Computed values

| compound | functional | result |
|---|---|---|
| tetragonal TiSb<sub>2</sub>(110)/rhombohedral Ga<sub>2</sub>O<sub>3</sub>(01-12) | r²SCAN+rVV10 | minimum distance across the interface d<sub>min</sub> 1.91 angstrom; interface dipole 0.60 eV |
| tetragonal Nb<sub>4</sub>N<sub>5</sub>(100)/tetragonal TaO<sub>2</sub>(110) | r²SCAN+rVV10 | minimum distance across the interface d<sub>min</sub> 2.08 angstrom; junction contact potential -0.43 eV |
| β-Ta<sub>2</sub>N(0001)/trigonal La<sub>2</sub>O<sub>3</sub>(0001) | r²SCAN+rVV10 | minimum distance across the interface d<sub>min</sub> 2.09 angstrom |
| cubic YH<sub>2</sub>(110)/rhombohedral GeTe(11-20) | r²SCAN+rVV10 | minimum distance across the interface d<sub>min</sub> 2.78 angstrom; interface dipole -2.57 eV |
| trigonal Ta<sub>2</sub>C(01-11)/orthorhombic perovskite YScO<sub>3</sub>(001) | r²SCAN+rVV10 | minimum distance across the interface d<sub>min</sub> 1.98 angstrom; interface dipole 1.69 eV |
| hexagonal TaB<sub>2</sub>(0001)/InSe(0001) [P6<sub>3</sub>/mmc] | r²SCAN+rVV10 | minimum distance across the interface d<sub>min</sub> 2.51 angstrom; interface dipole -0.17 eV |
| monoclinic NbTe<sub>2</sub>(20-1)/cubic ZnS(100) | r²SCAN+rVV10 | minimum distance across the interface d<sub>min</sub> 2.91 angstrom; interface dipole -0.320 eV |
| Fm-3m PtIn2(110) on Pnma AlO2H(100) | r²SCAN+rVV10 | minimum distance across the interface d<sub>min</sub> 2.62 angstrom; interface dipole 0.49 eV |
| cubic HfN(100)/tetragonal Dy<sub>2</sub>O<sub>2</sub>Te(103) | r²SCAN+rVV10 | minimum distance across the interface d<sub>min</sub> 2.10 angstrom; interface dipole -0.70 eV |
| R-3m Bi4Se3(0001) on R-3c CaCO3(0001) | r²SCAN+rVV10 | minimum distance across the interface d<sub>min</sub> 2.90 angstrom; interface dipole 0.246 eV |
| H-phase Ti<sub>2</sub>AlN(0001)/orthorhombic BaCO<sub>3</sub>(100) | r²SCAN+rVV10 | minimum distance across the interface d<sub>min</sub> 1.97 angstrom; interface dipole 2.28 eV |
| trigonal SiO<sub>2</sub>(10-10)/cubic AlP(110) | r²SCAN+rVV10 | minimum distance across the interface d<sub>min</sub> 1.69 angstrom |
| bct In(101)/corundum-type Mg<sub>4</sub>Nb<sub>2</sub>O<sub>9</sub>(0001) | r²SCAN+rVV10 | minimum distance across the interface d<sub>min</sub> 2.38 angstrom; interface dipole 0.89 eV |
| NaCl-type InTe(111)/M'-type GdTaO<sub>4</sub>(001) | r²SCAN+rVV10 | minimum distance across the interface d<sub>min</sub> 2.37 angstrom; interface dipole -0.101 eV |
| Fm-3m Co(100) on P63mc AlN(10-10) | r²SCAN+rVV10 | minimum distance across the interface d<sub>min</sub> 2.05 angstrom; interface dipole 0.33 eV |
| inverse perovskite Ti<sub>3</sub>InN(100)/cubic GaP(110) | r²SCAN+rVV10 | minimum distance across the interface d<sub>min</sub> 2.41 angstrom; interface dipole -1.14 eV |